Calculated properties

Task: estimate the DFT-r2SCAN result for the (10-10) surface of As2SSc3 [No. 164] (top layer Sc (out of ScAs), then As (out of ScAs) and ScS).
Answer: outward relaxation of surface Sc atoms relative to the slab center -0.51 Å

Experimentally, CaHK3O8P2 (phase not stated) has a refractive index of 1.575 (at 589 nm, greatest principal value).
Q: What does r2SCAN shifted to the HSE06 gap give for CaHK3O8P2 [No. 12]?
A: The long-wavelength limit of the optical refractive index n∞ is 1.57, the high-frequency dielectric constant is 2.47, the refractive index at a wavelength of 589 nm is 1.58, the static electronic birefringence is 0.025, the birefringence Δn at 589 nm is 0.026 and the Abbe number is 78.

Q: What does r2SCAN+U give for the barium iron indium oxide Ba3Fe2InO8 [No. 164]?
A: The E_hull is 74 meV per atom and the ρ is 5.73 g cm⁻³.

Q: What does optB86b-vdW give for the Au_i^{0} defect in tungsten diarsenide [No. 12] (36-atom cell, W-rich growth conditions) (remark: doubtful: it includes the strain energy of another functional's geometry)?
A: The E_form is 4.9 eV.

Task: estimate the DD-RSH-CAM result for the Li_i defect in alpha-molybdenum trioxide [No. 62] (remark: further charges may be stable).
Answer: zero-phonon energy for hole capture at a centre of charge 0 3.82 eV, E_rel (h⁺ capture at q = 0) 1.01 eV, mean phonon energy Eph for capture of a hole by the 0 charge state 85 meV, Huang–Rhys factor (lower bound) for hole capture in the 0 charge state 11.9, classical barrier ΔEb for non-radiative hole capture in the 0 charge state 1.97 eV and vertical emission energy for radiative hole capture by the 0 state 2.81 eV

Task: estimate the DFT-r2SCAN result for the Ta_Ti defect in intermetallic TiZn [No. 123] (on 1 of 16 sublattice sites).
Answer: a 2.839 Å, c-axis lattice parameter 3.777 Å, average distance from the dopant site to its 12 nearest neighbors 2.791 Å and ΔV_atom/V_atom 0.114 %

Task: estimate the DFT-r2SCAN result for HfNi9Si2 [P4/mmm].
Answer: average Bader volume of Hf 11.6 Å³, average Bader volume of Ni 11.1 Å³ and average Bader volume of Si 11.0 Å³

Task: estimate the LDA+SOC result for ReRu3 [P63/mmc].
Answer: calculated band gap Eg 0.0 eV

Q: What does r2SCAN+rVV10 with HSE06 band edges give for the Pd(111)/CaO(001) interface?
A: The barrier height ΦBn is 3.16 eV.

Task: estimate the r2SCAN shifted to the HSE06 gap result for the beryllium aluminum sulfide BeAl2S4 [No. 121].
Answer: real part of the refractive index at 589 nm with the electric field perpendicular to c 2.23 and real part of the refractive index for E ∥ c at 589 nm 2.25

Q: What does DFT-r2SCAN give for intermetallic SrRhZn2 [No. 63]?
A: The bulk elastic modulus is 52 GPa.

Task: estimate the DFT-r2SCAN result for Rh2SiSb [Pmc21].
Answer: interband part of Im ε(ω) at a photon energy of 3 eV 16 and interband part of Im ε(ω) at a photon energy of 5 eV 12

Task: estimate the r2SCAN+U result for the thallium uranium iodide Tl3UI7 [No. 1].
Answer: E_hull 67 meV per atom and ρ 5.48 g cm⁻³

Q: What does DFT-r2SCAN give for intermetallic Ti6VGa [No. 38]?
A: The DOS at the Fermi level is 0.80 per eV per atom.

Task: estimate the r2SCAN+rVV10 result for the Rh(111)/K-ended KMgF3(001) interface (remark: this method failed a lab check: a work of adhesion's change between two substrates).
Answer: work of separation 0.39 J m-2, adhesion energy Wad (capped at twice the metal's surface energy) 0.39 J m-2 and contact angle θ 149 °

Q: What does DFT-r2SCAN give for the tungsten aluminum germanide WAl6Ge [No. 200]?
A: The bulk elastic modulus is 125 GPa.

Q: What does DFT (LDA) give for intermetallic AgPdAu2In [No. 156]?
A: The N(E) within ~0.4 eV of EF is 0.329 states/eV per atom.

Q: What does r2SCAN+rVV10 give for BiSb2Sc4Te [No. 10]?
A: The average Bader volume of Sc is 12.4 Å³, the average Bader volume of Bi is 39.7 Å³, the average Bader volume of Sb is 38.4 Å³ and the average Bader volume of Te is 38.4 Å³.

Task: estimate the r2SCAN+rVV10 result for Ba2Ca2SSb2 [No. 139].
Answer: splitting of the top two valence bands 0.00 eV

In experiments on CoAl (ξ), the formation enthalpy is -110 kJ/mol, or -0.572 eV/atom.
Task: estimate the DFT-PBEsol result for CoAl [P213].
Answer: enthalpy of formation -0.4 eV/atom

Task: estimate the DFT-r2SCAN result for Zr2RhAl [Amm2].
Answer: volume per atom 19 A^3/atom

Q: What does DFT-r2SCAN give for C5FTi6 [No. 12]?
A: The average Bader volume of Ti is 8.2 Å³, the average Bader volume of C is 13.1 Å³ and the average Bader volume of F is 10.4 Å³.

Q: What does r2SCAN+U give for the cobalt iron tantalum oxide CoFeTa4O12 [No. 65]?
A: The elastic tensor component C44 is 83.9 GPa, the elastic tensor component C55 is 79.1 GPa and the elastic tensor component C66 is 45.6 GPa.

Q: What does r2SCAN+U give for SrNi3(CO3)4 [R32]?
A: The saturation magnetization is 0.11 T.